1. CdRhPuO6 (space group P-31c): HSE06 hybrid DFT computed minimum direct band gap 1.79 eV
2. C₁₂H₂₀Si₂ (space group C222₁, #20): HSE06 hybrid DFT computed minimum direct band gap 6.06 eV, computed SOC-corrected band gap 6.05 eV
3. Ag2 Hg1 S2 Se2 Sn1 (space group Fmm2, #42): HSE06 hybrid DFT computed minimum direct band gap 0.59 eV, computed SOC-corrected band gap 0.57 eV, computed lowest direct bandgap including spin-orbit interaction 0.57 eV
4. Gd3 Na1 O14 Sb2 Ti2 (space group C2/m, #12): r2SCAN meta-GGA computed minimum direct band gap 2.85 eV, computed SOC-corrected band gap 2.80 eV
5. ZnSnP2O7 (space group P-1): HSE06 hybrid DFT computed minimum direct band gap 4.34 eV, computed SOC-corrected band gap 4.25 eV, computed lowest direct bandgap including spin-orbit interaction 4.32 eV
6. Hf1 N2 Zn1 (space group P3m1, #156): HSEsol computed minimum direct band gap 3.81 eV, volumetric mass density 9.55 g/cm3, formation energy ΔE_cp relative to the most competing phases -72 meV per atom
7. LaAgTi2O6 (space group R32): r2SCAN meta-GGA computed minimum direct band gap 1.78 eV
8. Cs2 I6 Li1 Rh1 (space group P3̄m1, #164): r2SCAN+rVV10 computed minimum direct band gap 1.47 eV, computed SOC-corrected band gap 1.23 eV
9. C₆H₈N₄ (space group Pna2₁, #33): r2SCAN+rVV10 computed minimum direct band gap 1.46 eV
10. Bi2 Ca1 Mg2 (space group P3̄m1, #164): HSE06 hybrid DFT computed minimum direct band gap 1.07 eV
11. F5 O1 V2 (space group P1, #1): HSE06 hybrid DFT computed minimum direct band gap 2.72 eV
12. Ba2NpO4 (space group I4/mmm): HSE06 hybrid DFT computed minimum direct band gap 2.71 eV
13. Cd1 Se3 Zn2 (space group Imm2, #44): HSE06 hybrid DFT computed minimum direct band gap 2.02 eV
14. Ag1 Al3 Au2 O6 (space group C2/m, #12): HSE06 hybrid DFT computed minimum direct band gap 2.83 eV, computed SOC-corrected band gap 1.79 eV
15. Pu2 Rb2 Te6 Zr1 (space group C2/m, #12): HSE06 hybrid DFT computed minimum direct band gap 1.47 eV
16. Gd1 Mo1 O6 Sr2 (space group P2₁/c, #14): HSE06 hybrid DFT computed minimum direct band gap 1.31 eV
17. As2 Ba1 S4 (space group P2₁/c, #14): HSE06 hybrid DFT computed minimum direct band gap 2.26 eV, computed SOC-corrected band gap 2.17 eV
18. C₂₁H₁₅BrN₂S (space group P1̄, #2): r2SCAN+rVV10 computed minimum direct band gap 2.27 eV
19. K5 P1 Po1 (space group P4/mmm, #123): HSE06 hybrid DFT computed minimum direct band gap 0.86 eV, computed SOC-corrected band gap 0.78 eV, computed lowest direct bandgap including spin-orbit interaction 0.84 eV
20. Cd2Sn2SbAs3 (space group C2): GW (G0W0@HSE06) computed minimum direct band gap 0.18 eV, quasiparticle weight at the valence band maximum 0.74, QP weight at the CBM 0.76
21. Cu1 O8 Sb2 Zn2 (space group C2/m, #12): HSE06 hybrid DFT computed minimum direct band gap 2.58 eV
22. Cs2 Mn3 Te4 (space group Ibam, #72): r2SCAN+rVV10 computed minimum direct band gap 2.01 eV, computed SOC-corrected band gap 1.87 eV
23. FeCrTeO6 (space group P42nm): r2SCAN+U computed minimum direct band gap 1.67 eV, computed SOC-corrected band gap 1.67 eV
24. Ir1 O12 Sc6 (space group R3̄, #148): HSE06 hybrid DFT computed minimum direct band gap 2.13 eV, computed SOC-corrected band gap 1.93 eV